First-principles data

Crystal; Symmetry; Theory; Result
Fe₅Ni₂; C2/m, monoclinic; EAM (force field); volume of the conventional unit cell (14 atoms) 160.8 Å³
ordered CaS₀.₂₅Se₀.₇₅; Cmmm, orthorhombic; r2SCAN+rVV10; "volume of the conventional unit cell (16 atoms) 402.9 Å³; volume per atom 25.18 Å³"